Computed values

At the HSE06 level, Zn2TiF8 [C2/m] shows an ion-clamped dielectric constant of 2.46, a real part of the refractive index of 1.57, a birefringence of 0.052, a normal-incidence reflectance below the band gap of 0.049 and an electronic part of the polarisability (αel) of 10.1 Å³ per formula unit. According to r²SCAN+rVV10, the gold bismuth antimonide Au2BiSb3 [No. 148] has a Re(ε) at 633 nm of -6.4 and an imaginary part of the dielectric function at 633 nm of 34.